Calculated properties

We ran r²SCAN+rVV10 on C8H20N10Ni in No. 14 and found that its hole mass (along b) is 9.1 m_e and its hole mass (along c) is 9.4 m_e.

When C24H32N6O2S4 in No. 2 is calculated with r²SCAN+rVV10, the hole mass (along a) is 1.3 m_e and the hole mass (at 4° from the normal to the ac plane) is 48 m_e.

When UCu2Sr2S5 in No. 12 is calculated with r2SCAN, the hole mass (along b) is 1.5 m_e.

We ran r2SCAN on Al2Na2SiS6 in No. 9 and found that its hole mass (at 9° from c) is 1.9 m_e, its hole mass (along b) is 9.7 m_e and its hole mass (at 9° from the normal to the bc plane) is 12 m_e.

We ran r2SCAN on CrBa2HO3 in No. 71 and found that its hole mass (along b) is 3.2 m_e, its hole mass (along a) is 3.9 m_e and its hole mass (along c) is 11 m_e.

When Ag3Cu2PuO6 in C2/m is calculated with r2SCAN, the hole mass (at 7° from a) is 3.1 m_e, the hole mass (along b) is 3.7 m_e and the hole mass (at 7° from the normal to the ab plane) is 11 m_e.

We ran r2SCAN on La4CaSi3O13 in No. 173 and found that its hole mass (in the ab plane) is 50 m_e and its hole mass (along c) is 1.3 m_e.

When RhMnRbCl6 in No. 149 is calculated with r²SCAN+U+rVV10, the hole mass (in the ab plane) is 10 m_e and the hole mass (along c) is 24 m_e.